Computed values

Ta3Au [Cmmm, No. 65] (pressure: 8 GPa) was studied in PBEsol, where its shear sound speed (polycrystalline) equals 1.973 km/s and its Debye temperature Θ_D from the average sound velocity equals 258.7 K.
Li2InAlSe3S [P1, No. 1] was studied in MACE-MPA-0 (machine-learned potential), where its shear sound speed (polycrystalline) equals 2.208 km/s and its Debye temperature Θ_D from the average sound velocity equals 252.6 K.
Within PET-OMAD-S (machine-learned potential), Mn3Fe [Pm-3m] is found to have a shear sound speed (polycrystalline) of 3.723 km/s and a Debye temperature Θ_D from the average sound velocity of 571.0 K.
Within PET-OMat-S (machine-learned potential), Nb3MoV8 [P-4m2, No. 115] is found to have a shear sound speed (polycrystalline) of 2.777 km/s and a Debye temperature Θ_D from the average sound velocity of 377.0 K.